Q: What does r2SCAN give for Mg5Ag2 (Ibam)?
A: The average interband ε_2 from 800 to 2500 nm is 35.2, the average C_abs/V of a small sphere in water (λ = 700–1350 nm) is 2.3 μm² per μm³ and the average C_abs/V of a small sphere in water (λ = 400–700 nm) is 10.2 μm² per μm³.